Calculations on Mo3Se5Te in Cm with GFN1-xTB (tight binding) (remark: doubtful: it relaxed to a cell whose proportions differ from the given one's by over 8%) yield a cell volume V of 361.3 Å³ and a number of formula units Z of 2. Calculations on MgBeZn2S4 in R3m with PBEsol yield a cell volume V (hexagonal axes) of 449.5 Å³ and a number of atoms in the cell of 24. With PBE+U, we obtain for Co2CaNaF7 in Imma a cell volume V (Z = 4) of 577.3 Å³ and a volume per atom of 13.12 Å³. Calculations on YNi2P2 in I4/mmm with PET-OMat-S (machine-learned potential) yield a cell volume V (10 atoms) of 140.6 Å³ and a volume per atom of 14.06 Å³. Calculations on MgBaSi in Pnma with mBEEF yield a cell volume V (Z = 4) of 332.9 Å³ and a volume per atom of 27.74 Å³. Calculations on Ti2PbCaO5S in Amm2 with SevenNet-l3i5 (machine-learned potential) yield a cell volume V (20 atoms) of 303.1 Å³. Calculations on BiAuCa in P6_3/mmc with PBEsol yield a cell volume V (6 atoms) of 158.1 Å³ and a volume per atom of 26.34 Å³. Calculations on VTaO5 in Pm with PBE yield a cell volume V (7 atoms) of 90.42 Å³. With r2SCAN, we obtain for Ca2BAsN4 in I-4 a cell volume V (16 atoms) of 179.2 Å³ and a volume per atom of 11.20 Å³. With LDA, we obtain for CaGe2P2 in C2/m a cell volume V of 196.1 Å³ and a number of formula units Z of 2. With r2SCAN, we obtain for CrNb3N3 in Immm a cell volume V of 158.0 Å³, a number of formula units Z of 2 and a volume per atom of 11.29 Å³. Calculations on Cr2Ba2OSe2F2 in I4/mmm with SevenNet-l3i5 (machine-learned potential) (remark: not the ground state) yield a cell volume V (18 atoms) of 365.5 Å³. With r2SCAN+rVV10, we obtain for ZrRb2TeS2 in Cmcm a cell volume V of 787.9 Å³ and a number of atoms in the cell of 24. With HSE12, we obtain for EuPo in Fm-3m a cell volume V (Z = 4) of 313.8 Å³. Calculations on C6H5IN2 in P-1 with rVV10 yield a cell volume V (Z = 2) of 367.9 Å³. With r2SCAN+rVV10, we obtain for AuBaLi8 in Amm2 a cell volume V of 479.2 Å³ and a number of atoms in the cell of 20.